First-principles data

Task: estimate the DFT-r2SCAN result for K<sub>2</sub>SeS<sub>4</sub> (C2).
Answer: electronic part of the relative permittivity at the r²SCAN level 3.70